Simulation summary

We ran DFT-r2SCAN on Sr4ZnSi3 in Pmm2, orthorhombic and found that its Fermi-level DOS projected onto Sr 4d orbitals (per eV per Sr atom) is 0.35, its Fermi-level DOS projected onto Zn 3d orbitals (per eV per Zn atom) is 0.006 and its Fermi-level DOS projected onto Si 3p orbitals (per eV per Si atom) is 0.21.
When Li3Pd4Ge in I4/mmm, tetragonal is calculated with DFT-r2SCAN, the Fermi-level DOS projected onto Pd 4d orbitals (per eV per Pd atom) is 0.22, the Fermi-level DOS projected onto Ge 4s orbitals (per eV per Ge atom) is 0.056 and the Fermi-level DOS projected onto Ge 4p orbitals (per eV per Ge atom) is 0.54.
When YNi3B in Imma, orthorhombic is calculated with DFT-r2SCAN, the Fermi-level DOS projected onto Y 4d orbitals (per eV per Y atom) is 0.50, the Fermi-level DOS projected onto Ni 3d orbitals (per eV per Ni atom) is 0.44 and the Fermi-level DOS projected onto B 2p orbitals (per eV per B atom) is 0.33.
When Nb12IrPt3 in Pmmm, orthorhombic is calculated with DFT-r2SCAN, the Fermi-level DOS projected onto Nb 4d orbitals (per eV per Nb atom) is 1.14, the Fermi-level DOS projected onto Ir 5d orbitals (per eV per Ir atom) is 0.40 and the Fermi-level DOS projected onto Pt 5d orbitals (per eV per Pt atom) is 0.61.
When V3Ru5 in Pbam, orthorhombic is calculated with DFT-r2SCAN, the Fermi-level DOS projected onto V 3d orbitals (per eV per V atom) is 0.31 and the Fermi-level DOS projected onto Ru 4d orbitals (per eV per Ru atom) is 0.33.
We ran DFT-r2SCAN on MgAlF6 in Fm-3m, cubic and found that its Fermi-level DOS projected onto Al 3p orbitals (per eV per Al atom) is 0.005 and its Fermi-level DOS projected onto F 2p orbitals (per eV per F atom) is 0.82.
We ran DFT-r2SCAN on CaZnGe in Pnma and found that its Fermi-level DOS projected onto Ca 3d orbitals (per eV per Ca atom) is 0.13, its Fermi-level DOS projected onto Zn 3d orbitals (per eV per Zn atom) is 0.004, its Fermi-level DOS projected onto Ge 4s orbitals (per eV per Ge atom) is 0.007 and its Fermi-level DOS projected onto Ge 4p orbitals (per eV per Ge atom) is 0.12.
We ran DFT-r2SCAN on CaYNi4Si4 in P4/mmm, tetragonal and found that its Fermi-level DOS projected onto Ca 3d orbitals (per eV per Ca atom) is 0.39, its Fermi-level DOS projected onto Y 4d orbitals (per eV per Y atom) is 0.65, its Fermi-level DOS projected onto Ni 3d orbitals (per eV per Ni atom) is 0.62 and its Fermi-level DOS projected onto Si 3p orbitals (per eV per Si atom) is 0.32.